| Crystal | Space group | System | Functional | Remark | Result | experiment |
|---|---|---|---|---|---|---|
| In15SnBi4 | P4/mmm | - | r2SCAN+rVV10 | - | hull distance 54 meV per atom; E_coh 2.63 eV atom⁻¹; DOS at the Fermi level 0.43 per eV per atom; bare electronic specific heat coefficient γ 20.2 mJ/(mol K²); calculated density 8.15 g/cm³; SOC-corrected formation energy 0.037 eV atom⁻¹ | - |
| Sr4MnTiO8 | Cmmm | - | harmonic phonons in HSE06 (as a correction to r2SCAN's, with PBEsol+U's Born charges) | - | lattice vibrational entropy at 298 K from HSE06 harmonic phonons 300 J/(mol K); heat capacity at 298 K in the harmonic approximation (HSE06) 283 J/(mol K); first phononic band gap edge ratio ω_top/ω_bottom from HSE06 (1 when there is no gap) 1; highest Γ-point phonon frequency without LO-TO splitting (HSE06) 818 1/cm; frequency of the most unstable phonon mode in HSE06 (negative, or 0 if all modes are stable) 0 1/cm; HSE06 frequency of the softest zone-centre optic mode (negative when imaginary) 119 1/cm | - |
| Ta2WNb | F-43m | - | PET-OMAD-S (machine-learned potential) | - | lowest optical phonon frequency at Γ (imaginary shown as negative) 108.9 1/cm; average linear CTE at room temperature 7.731 10⁻⁶/K; Gruneisen gamma at room temperature 1.901; Cp(300 K) 97.56 J/(mol K); S(298.15 K) 155.76 J/(mol K) | - |
| bismuth indium telluride BiInTe2 | R3m | - | r2SCAN+rVV10 | - | hull distance 90 meV per atom; E_coh 2.79 eV atom⁻¹; DOS at the Fermi level 0.009 per eV per atom; bare electronic specific heat coefficient γ 0.08 mJ/(mol K²); calculated density 7.03 g/cm³; SOC-corrected formation energy -0.199 eV atom⁻¹ | - |
| Cr3CN | Cmcm | - | PBEsol+DMFT | - | linear specific heat coefficient γ 15.760 mJ/(mol K²) | - |
| B2 MnNi | - | - | r²SCAN | - | hull distance 0.0 meV per atom; E_coh 4.23 eV atom⁻¹; DOS at the Fermi level 0.51 per eV per atom; bare electronic specific heat coefficient γ 2.38 mJ/(mol K²); calculated density 7.57 g/cm³ | MnNi (L1_0, P4/mmm): Sommerfeld coefficient 0.62 mJ/(mol K²) (low-temperature specific heat) |
| EuAg4In8 intermetallic | I4/mmm | - | r²SCAN | - | hull distance 27 meV per atom; E_coh 2.71 eV atom⁻¹; DOS at the Fermi level 0.35 per eV per atom; bare electronic specific heat coefficient γ 10.8 mJ/(mol K²); calculated density 8.44 g/cm³ | - |
| Rh6SiB2 | Immm | - | r²SCAN | - | hull distance 66 meV per atom; E_coh 5.92 eV atom⁻¹; DOS at the Fermi level 0.84 per eV per atom; bare electronic specific heat coefficient γ 17.73 mJ/(mol K²); calculated density 10.44 g/cm³ | - |
| KZnBe3F9 | P-6c2 | - | r²SCAN | - | vibrational entropy S_vib at T = 50 K 28 J/(mol K); vibrational entropy S_vib at T = 100 K 90 J/(mol K); vibrational entropy S_vib at T = 200 K 207 J/(mol K); vibrational entropy S_vib at T = 298 K 301 J/(mol K); vibrational entropy S_vib at T = 600 K 505 J/(mol K); vibrational entropy S_vib at T = 1000 K 673 J/(mol K) | - |
| SrNiAl9 intermetallic | P6_3/mmc | - | r²SCAN | - | hull distance 5 meV per atom; E_coh 3.79 eV atom⁻¹; DOS at the Fermi level 0.28 per eV per atom; bare electronic specific heat coefficient γ 7.3 mJ/(mol K²); calculated density 3.26 g/cm³ | - |
| ZrMoGeS6 | P3m1 | - | PBEsol+DMFT | - | linear specific heat coefficient γ 5.238 mJ/(mol K²) | - |
| rubidium thallium copper chloride RbTl2CuCl5 | I4/mcm | - | r2SCAN+rVV10 | - | hull distance 32 meV per atom; E_coh 3.12 eV atom⁻¹; DOS at the Fermi level 0.40 per eV per atom; bare electronic specific heat coefficient γ 8.46 mJ/(mol K²); calculated density 5.06 g/cm³; SOC-corrected formation energy -1.276 eV atom⁻¹ | - |
| strontium zirconium oxide Sr4Zr4O11 | P1 | - | r²SCAN | - | CV,m at 50 K 82 J/(mol K); CV,m at 100 K 201 J/(mol K); CV,m at 200 K 334 J/(mol K); CV,m at 298 K 395 J/(mol K); CV,m at 600 K 450 J/(mol K); CV,m at 1000 K 466 J/(mol K) | - |
| MgAg5Zn2 | I4/mmm | - | r²SCAN | - | hull distance 41 meV per atom; E_coh 2.42 eV atom⁻¹; DOS at the Fermi level 0.28 per eV per atom; bare electronic specific heat coefficient γ 5.36 mJ/(mol K²); calculated density 8.71 g/cm³ | - |
| TaV2Pt8 intermetallic | C2/m | - | r²SCAN | - | hull distance 36 meV per atom; E_coh 6.31 eV atom⁻¹; DOS at the Fermi level 0.77 per eV per atom; bare electronic specific heat coefficient γ 20.0 mJ/(mol K²); calculated density 18.46 g/cm³; SOC-corrected formation energy -0.586 eV atom⁻¹ | - |
| V2Fe | P-3m1 | at 5 GPa | PBEsol+DMFT | - | linear specific heat coefficient γ 4.539 mJ/(mol K²) | - |
| a-CoNbZr (atomic ratio Co:Nb:Zr = 91:7:2) | - | - | r²SCAN | a learned potential made the glass | lattice vibrational entropy at room temperature 3.66 k_B per atom; vibrational zero-point energy 35.4 meV per atom | - |
| CuBSeS | I212121 | - | r²SCAN | - | CV,m at 50 K 17.2 J/(mol K); CV,m at 100 K 41.2 J/(mol K); CV,m at 200 K 68.4 J/(mol K); CV,m at 298 K 81.6 J/(mol K); CV,m at 600 K 94.4 J/(mol K); CV,m at 1000 K 97.6 J/(mol K) | - |
| Sc2V4Ge3C3 | C2/c | - | r²SCAN | - | hull distance 54 meV per atom; E_coh 5.74 eV atom⁻¹; DOS at the Fermi level 0.58 per eV per atom; bare electronic specific heat coefficient γ 16.3 mJ/(mol K²); calculated density 5.83 g/cm³ | - |
| nickel aluminum vanadium oxide NiAl3V4O16 | P-1 | - | harmonic phonons (r2SCAN+U, with PBEsol+U's Born charges) | - | r2SCAN+U top-to-bottom frequency ratio of the first phonon gap (1 if gapless) 1.11; E_ZPE (r²SCAN+U) 83.5 meV per atom; S_vib (298 K, r2SCAN+U) 348 J/(mol K); harmonic isochoric heat capacity at 298 K from r2SCAN with a Hubbard U correction 410 J/(mol K) | - |
| AgSnTeSe4 | Imma | - | r2SCAN+rVV10 | - | hull distance 89 meV per atom; E_coh 2.99 eV atom⁻¹; DOS at the Fermi level 0.37 per eV per atom; bare electronic specific heat coefficient γ 6.16 mJ/(mol K²); calculated density 5.92 g/cm³; SOC-corrected formation energy -0.133 eV atom⁻¹ | - |
| manganese rhenium oxide Mn3ReO6 | P1 | - | r2SCAN+U | - | hull distance 31 meV per atom; DOS at the Fermi level 0.06 per eV per atom; bare electronic specific heat coefficient γ 1.3 mJ/(mol K²); calculated density 6.75 g/cm³; SOC-corrected formation energy -1.930 eV atom⁻¹ | - |
| AuZn3:Pb (2 Pb_Zn per 24 Zn sites) | - | - | r²SCAN | it fails the test of stability | volumetric change from elements to compound 0.650 %; ΔHf -0.109 eV/atom; energy relative to competing phases 0.062 eV/atom | - |
| lanthanum cobalt hafnium oxide La2CoHfO6 | P2_1/c | - | r2SCAN+U | - | vibrational entropy S_vib at T = 50 K 18 J/(mol K); vibrational entropy S_vib at T = 100 K 65 J/(mol K); vibrational entropy S_vib at T = 200 K 159 J/(mol K); vibrational entropy S_vib at T = 298 K 235 J/(mol K); vibrational entropy S_vib at T = 600 K 392 J/(mol K); vibrational entropy S_vib at T = 1000 K 515 J/(mol K) | - |
| NiAsO2 | R-3m | - | r2SCAN+U | - | hull distance 308 meV per atom; DOS at the Fermi level 0.21 per eV per atom; bare electronic specific heat coefficient γ 2.00 mJ/(mol K²); calculated density 6.01 g/cm³ | - |
| actinium thorium telluride AcThTe6 | Amm2 | - | r2SCAN+rVV10 | - | hull distance 6 meV per atom; E_coh 4.35 eV atom⁻¹; DOS at the Fermi level 0.21 per eV per atom; bare electronic specific heat coefficient γ 4.00 mJ/(mol K²); calculated density 7.72 g/cm³; SOC-corrected formation energy -1.193 eV atom⁻¹ | - |
| magnesium cobalt silicide Mg3Co2Si | Fd-3m | - | r²SCAN | - | hull distance 11 meV per atom; E_coh 3.38 eV atom⁻¹; DOS at the Fermi level 0.47 per eV per atom; bare electronic specific heat coefficient γ 6.66 mJ/(mol K²); calculated density 4.08 g/cm³ | - |
| MnP-type PdGe | Pnma | - | PBEsol+DMFT | - | linear specific heat coefficient γ 1.076 mJ/(mol K²) | - |
| NbV2Ru6Zn3 intermetallic | Immm | - | PBEsol+DMFT | - | linear specific heat coefficient γ 32.62 mJ/(mol K²) | - |
| indium aluminum antimonide InAlSb2 | Pmm2 | - | PET-OMAD-S (machine-learned potential) | - | lowest optical phonon frequency at Γ (imaginary shown as negative) 34.59 1/cm; average linear CTE at room temperature 1.018 10⁻⁶/K; Gruneisen gamma at room temperature 0.114; Cp(300 K) 94.08 J/(mol K); S(298.15 K) 158.56 J/(mol K) | - |
| zinc tantalum oxide ZnTa2O6 | R3 | - | r2SCAN, harmonic, at constant volume | - | molar heat capacity at constant volume at 298 K (harmonic, r²SCAN) 171.9 J/(mol K) | - |
| Sr2SnWO6 | R-3 | - | PET-MAD, harmonic, at constant volume, on a structure that the potential relaxed and DFT didn't | - | harmonic heat capacity at 298 K by a learned potential 200 J/(mol K) | - |